When La3NiSn7 in Amm2, no. 38 is calculated with DFT (r2SCAN), the average Bader charge of La is 1.37 e, the average Bader charge of Ni is -0.58 e and the average Bader charge of Sn is -0.51 e.
When beta-LaSc3(BO3)4 in R32, no. 155 is calculated with DFT (r2SCAN), the average Bader charge of La is 2.23 e, the average Bader charge of Sc is 2.19 e, the average Bader charge of B is 2.41 e and the average Bader charge of O is -1.54 e.
We ran DFT (r2SCAN) on TaMn2Pd8 in C2/m and found that its average Bader charge of Ta is 1.65 e, its average Bader charge of Mn is 0.87 e and its average Bader charge of Pd is -0.42 e.
When La2FeO5 in Pnma, no. 62 is calculated with r²SCAN+U, the average Bader charge of La is 2.17 e, the average Bader charge of Fe is 1.87 e and the average Bader charge of O is -1.24 e.
We ran r²SCAN+rVV10 on Fr6H5Br in C2/m, no. 12 and found that its average Bader charge of Fr is 0.77 e, its average Bader charge of H is -0.76 e and its average Bader charge of Br is -0.83 e.
We ran DFT (r2SCAN) on Pd3Sn2Se2 in R-3m, no. 166 and found that its average Bader charge of Pd is -0.19 e, its average Bader charge of Sn is 0.76 e and its average Bader charge of Se is -0.48 e.
We ran DFT (r2SCAN) on In2GeF6 in P-3m1 and found that its average Bader charge of In is 0.97 e, its average Bader charge of Ge is 2.78 e and its average Bader charge of F is -0.79 e.
When Zr3Ir2Zn in Pmma, no. 51 is calculated with DFT (r2SCAN), the average Bader charge of Zr is 1.55 e, the average Bader charge of Ir is -1.95 e and the average Bader charge of Zn is -0.74 e.